| Compound | Space group | Functional | Remark | Result |
|---|---|---|---|---|
| NbRbCs2OF5 | I4mm | r2SCAN+SOC | doubtful: a missing or small moment may come from starting with too little spin, or none | DOS within ~0.4 eV of EF 0.281 states/eV per atom |
| NbMnMg2N4 | P2/m | r2SCAN | - | imaginary part of the interband dielectric function at 3 eV 9.6; imaginary part of the interband dielectric function at 5 eV 6.3 |
| C17H14O3 | Cmc2_1 | r2SCAN+rVV10 | - | energy above the convex hull 186 meV per atom; cohesion energy 5.24 eV per atom; volumetric mass density 1.47 g/cm3 |
| AlLaTe2 | Pm | r2SCAN+rVV10 and r2SCAN | signs depend on the cell's orientation | piezoelectric stress coefficient e11 0.60 C m⁻²; piezoelectric stress coefficient e12 -0.28 C m⁻²; piezoelectric stress coefficient e13 0.02 C m⁻²; piezoelectric stress coefficient e15 0.00 C m⁻²; piezoelectric stress coefficient e24 -0.49 C m⁻²; piezoelectric stress coefficient e26 -0.18 C m⁻² |